First-principles data

Calculations on NbVW in No. 164 with PBEsol+DMFT yield a γ of 9.423 mJ/(mol K²).
Calculations on Sc<sub>3</sub>RuIr<sub>2</sub>Ga<sub>3</sub> in No. 189 with PBEsol+DMFT yield a γ of 21.645 mJ/(mol K²).
Calculations on Hf<sub>3</sub>ScCo<sub>2</sub> in No. 42 with PBEsol+DMFT yield a γ of 14.976 mJ/(mol K²).
Calculations on PbVO3 in Pnma (on the lattice of CaVO3) with PBEsol+DMFT yield a γ of 6.860 mJ/(mol K²).
Calculations on MoCu<sub>4</sub>Al in No. 65 with PBEsol+DMFT yield a γ of 8.598 mJ/(mol K²).
Calculations on TiCo<sub>4</sub>Cu<sub>3</sub> in No. 139 (on the lattice of TiCo4Al3) with PBEsol+DMFT yield a γ of 77.752 mJ/(mol K²).
With PBEsol+DMFT, we obtain for MoW<sub>2</sub>Ni<sub>3</sub>P<sub>3</sub> in No. 38 a γ of 20.574 mJ/(mol K²).
With PBEsol+DMFT, we obtain for SnPd2SeS2 in C2/m a γ of 8.754 mJ/(mol K²).
With PBEsol+DMFT, we obtain for Sc<sub>2</sub>FeAg in No. 123 a γ of 6.384 mJ/(mol K²).
Calculations on VZnGa<sub>2</sub> in No. 119 with PBEsol+DMFT yield a γ of 6.428 mJ/(mol K²).
With PBEsol+DMFT, we obtain for MgRhNi<sub>2</sub>C in No. 123 a γ of 9.890 mJ/(mol K²).
With PBEsol+DMFT, we obtain for HfNb2Zr3GeSi2 in Amm2 a γ of 7.911 mJ/(mol K²).
Calculations on CrRh<sub>2</sub> in No. 189 with PBEsol+DMFT yield a γ of 11.547 mJ/(mol K²).
Calculations on a sheet of VPtSe4 in C2/m (2 layers) with PBEsol+DMFT yield a γ of 33.996 mJ/(mol K²).
Calculations on Zr<sub>2</sub>VAuN in No. 123 with PBEsol+DMFT yield a γ of 12.795 mJ/(mol K²).
With PBEsol+DMFT, we obtain for La<sub>2</sub>OsRu<sub>2</sub>Ni in No. 12 a γ of 11.664 mJ/(mol K²).